DFT results

Formula; Symmetry; Theory; Result
CoInF₅; C2/c; r2SCAN+U; "zz component of the Co electric-field-gradient tensor in its principal axis system -9.43 ×10²¹ V/m²; EFG asymmetry parameter η at the Co site 0.36; magnitude of the Co quadrupole coupling constant 95.8 MHz; highest Co NQR frequency 20.3 MHz; zz component of the In electric-field-gradient tensor in its principal axis system -10.5 ×10²¹ V/m²; EFG asymmetry parameter η at the In site 0.54"
TeBr₄; C2/c; r2SCAN+rVV10; "zz component of the Te electric-field-gradient tensor in its principal axis system -11.1 ×10²¹ V/m²; EFG asymmetry parameter η at the Te site 0.29"
gudmundite (FeSbS); -; r2SCAN meta-GGA; "zz component of the Fe electric-field-gradient tensor in its principal axis system -5.04 ×10²¹ V/m²; EFG asymmetry parameter η at the Fe site 0.21; zz component of the Sb electric-field-gradient tensor in its principal axis system 34.4 ×10²¹ V/m²; EFG asymmetry parameter η at the Sb site 0.20; magnitude of the Sb quadrupole coupling constant 452 MHz; highest Sb NQR frequency 134 MHz"
Ba₂YSb₂; Ibam; r2SCAN+rVV10; "zz component of the Sb electric-field-gradient tensor in its principal axis system 6.85 ×10²¹ V/m²; EFG asymmetry parameter η at the Sb site 0.35; magnitude of the Sb quadrupole coupling constant 90.0 MHz; highest Sb NQR frequency 26.4 MHz"
Cu₂NiAsO₆; C2/c; r2SCAN+U; "zz component of the Cu electric-field-gradient tensor in its principal axis system -16.9 ×10²¹ V/m²; EFG asymmetry parameter η at the Cu site 0.17; magnitude of the Cu quadrupole coupling constant 90.0 MHz; highest Cu NQR frequency 45.2 MHz; zz component of the Ni electric-field-gradient tensor in its principal axis system -3.62 ×10²¹ V/m²; EFG asymmetry parameter η at the Ni site 0.00"
Na₄PaO₅; I4/m; r2SCAN meta-GGA; "zz component of the Na electric-field-gradient tensor in its principal axis system 1.10 ×10²¹ V/m²; EFG asymmetry parameter η at the Na site 0.03; magnitude of the Na quadrupole coupling constant 2.76 MHz; highest Na NQR frequency 1.38 MHz"
MnCoAl2; I4/mmm; r2SCAN meta-GGA; "zz component of the Mn electric-field-gradient tensor in its principal axis system 3.10 ×10²¹ V/m²; EFG asymmetry parameter η at the Mn site 0.00; magnitude of the Mn quadrupole coupling constant 24.7 MHz; highest Mn NQR frequency 7.42 MHz; zz component of the Co electric-field-gradient tensor in its principal axis system 7.00 ×10²¹ V/m²; EFG asymmetry parameter η at the Co site 0.00"
La₂ZnAl₇; P-4m2; r2SCAN meta-GGA; "zz component of the La electric-field-gradient tensor in its principal axis system 4.46 ×10²¹ V/m²; EFG asymmetry parameter η at the La site 0.20; magnitude of the La quadrupole coupling constant 22.2 MHz; highest La NQR frequency 4.74 MHz; zz component of the Zn electric-field-gradient tensor in its principal axis system -3.48 ×10²¹ V/m²; EFG asymmetry parameter η at the Zn site 0.00"
AgCuScSe3; Cmcm; r2SCAN+rVV10; "zz component of the Sc electric-field-gradient tensor in its principal axis system 1.64 ×10²¹ V/m²; EFG asymmetry parameter η at the Sc site 0.44; magnitude of the Sc quadrupole coupling constant 8.74 MHz; highest Sc NQR frequency 1.84 MHz"
MgHf₄GaC₂; P-6m2; r2SCAN meta-GGA; "zz component of the Mg electric-field-gradient tensor in its principal axis system -2.70 ×10²¹ V/m²; EFG asymmetry parameter η at the Mg site 0.00; magnitude of the Mg quadrupole coupling constant 13.0 MHz; highest Mg NQR frequency 3.89 MHz; zz component of the Ga electric-field-gradient tensor in its principal axis system -17.1 ×10²¹ V/m²; EFG asymmetry parameter η at the Ga site 0.00"
AgNiF₆; R-3; r2SCAN+U; "zz component of the Ag electric-field-gradient tensor in its principal axis system -1.09 ×10²¹ V/m²; EFG asymmetry parameter η at the Ag site 0.00; zz component of the Ni electric-field-gradient tensor in its principal axis system -0.79 ×10²¹ V/m²; EFG asymmetry parameter η at the Ni site 0.00; magnitude of the Ni quadrupole coupling constant 3.09 MHz; highest Ni NQR frequency 1.54 MHz"
AgHgInF₆; P4₂nm; r2SCAN meta-GGA; "zz component of the Ag electric-field-gradient tensor in its principal axis system 3.58 ×10²¹ V/m²; EFG asymmetry parameter η at the Ag site 0.73; zz component of the In electric-field-gradient tensor in its principal axis system 4.56 ×10²¹ V/m²; EFG asymmetry parameter η at the In site 0.26; magnitude of the In quadrupole coupling constant 85.1 MHz; highest In NQR frequency 14.1 MHz"
RbHgInI₂; C2/m; r2SCAN+rVV10; "zz component of the Rb electric-field-gradient tensor in its principal axis system -2.01 ×10²¹ V/m²; EFG asymmetry parameter η at the Rb site 0.76; magnitude of the Rb quadrupole coupling constant 6.49 MHz; highest Rb NQR frequency 3.54 MHz; zz component of the In electric-field-gradient tensor in its principal axis system 4.29 ×10²¹ V/m²; EFG asymmetry parameter η at the In site 0.95"
Na₂AgNiO₄; P2/m; r2SCAN+U; "zz component of the Ag electric-field-gradient tensor in its principal axis system -11.9 ×10²¹ V/m²; EFG asymmetry parameter η at the Ag site 0.30; zz component of the Ni electric-field-gradient tensor in its principal axis system 2.07 ×10²¹ V/m²; EFG asymmetry parameter η at the Ni site 0.63; magnitude of the Ni quadrupole coupling constant 8.11 MHz; highest Ni NQR frequency 4.32 MHz"
Pd2PtAg; Cmmm; r2SCAN meta-GGA; "zz component of the Pd electric-field-gradient tensor in its principal axis system -3.01 ×10²¹ V/m²; magnitude of the Pd quadrupole coupling constant 48.0 MHz; highest Pd NQR frequency 14.4 MHz; zz component of the Ag electric-field-gradient tensor in its principal axis system 2.78 ×10²¹ V/m²"
Ca₂Pt₈Si; Amm2; r2SCAN meta-GGA; "zz component of the Ca electric-field-gradient tensor in its principal axis system 1.12 ×10²¹ V/m²; EFG asymmetry parameter η at the Ca site 0.55; magnitude of the Ca quadrupole coupling constant 1.10 MHz; highest Ca NQR frequency 0.229 MHz; zz component of the Si electric-field-gradient tensor in its principal axis system -3.91 ×10²¹ V/m²; EFG asymmetry parameter η at the Si site 0.72"
HgZnS2; I-42d; r2SCAN meta-GGA; "zz component of the Zn electric-field-gradient tensor in its principal axis system -0.74 ×10²¹ V/m²; EFG asymmetry parameter η at the Zn site 0.00; magnitude of the Zn quadrupole coupling constant 2.18 MHz; highest Zn NQR frequency 0.655 MHz; zz component of the S electric-field-gradient tensor in its principal axis system -1.88 ×10²¹ V/m²; EFG asymmetry parameter η at the S site 0.37"
LaTaB₄; P6/mmm; r2SCAN meta-GGA; "zz component of the La electric-field-gradient tensor in its principal axis system -23.7 ×10²¹ V/m²; EFG asymmetry parameter η at the La site 0.00; magnitude of the La quadrupole coupling constant 118 MHz; highest La NQR frequency 25.3 MHz; zz component of the Ta electric-field-gradient tensor in its principal axis system 4.01 ×10²¹ V/m²; EFG asymmetry parameter η at the Ta site 0.00"
Rb₂TeCl₂F₄; I4/mmm; r2SCAN+rVV10; "zz component of the Cl electric-field-gradient tensor in its principal axis system 12.7 ×10²¹ V/m²; EFG asymmetry parameter η at the Cl site 0.00; magnitude of the Cl quadrupole coupling constant 25.0 MHz; highest Cl NQR frequency 12.5 MHz; zz component of the F electric-field-gradient tensor in its principal axis system 8.88 ×10²¹ V/m²; EFG asymmetry parameter η at the F site 0.07"
Ti₂PtN; R-3m; r2SCAN meta-GGA; "zz component of the Ti electric-field-gradient tensor in its principal axis system 0.01 ×10²¹ V/m²; zz component of the N electric-field-gradient tensor in its principal axis system 0.05 ×10²¹ V/m²; EFG asymmetry parameter η at the N site 0.00; magnitude of the N quadrupole coupling constant 0.024 MHz; highest N NQR frequency 0.018 MHz"
BaAgSeF; P4/nmm; r2SCAN meta-GGA; "zz component of the Ag electric-field-gradient tensor in its principal axis system -0.63 ×10²¹ V/m²; EFG asymmetry parameter η at the Ag site 0.00; zz component of the Ba electric-field-gradient tensor in its principal axis system 3.26 ×10²¹ V/m²; EFG asymmetry parameter η at the Ba site 0.00; magnitude of the Ba quadrupole coupling constant 18.6 MHz; highest Ba NQR frequency 9.30 MHz"
MgTl₂Po₂; Ibam; r2SCAN+rVV10; "zz component of the Mg electric-field-gradient tensor in its principal axis system 0.23 ×10²¹ V/m²; EFG asymmetry parameter η at the Mg site 0.81; magnitude of the Mg quadrupole coupling constant 1.11 MHz; highest Mg NQR frequency 0.303 MHz; zz component of the Tl electric-field-gradient tensor in its principal axis system 6.88 ×10²¹ V/m²; EFG asymmetry parameter η at the Tl site 0.32"
Sr₃CrTi₂O₉; C2/m; r2SCAN+U; "zz component of the Cr electric-field-gradient tensor in its principal axis system -8.04 ×10²¹ V/m²; EFG asymmetry parameter η at the Cr site 0.03; magnitude of the Cr quadrupole coupling constant 29.2 MHz; highest Cr NQR frequency 14.6 MHz; zz component of the Ti electric-field-gradient tensor in its principal axis system -1.15 ×10²¹ V/m²; EFG asymmetry parameter η at the Ti site 0.12"
YCu₂P₂; P-3m1; r2SCAN meta-GGA; "zz component of the Y electric-field-gradient tensor in its principal axis system -0.24 ×10²¹ V/m²; EFG asymmetry parameter η at the Y site 0.00; zz component of the Cu electric-field-gradient tensor in its principal axis system 1.33 ×10²¹ V/m²; EFG asymmetry parameter η at the Cu site 0.00; magnitude of the Cu quadrupole coupling constant 7.07 MHz; highest Cu NQR frequency 3.53 MHz"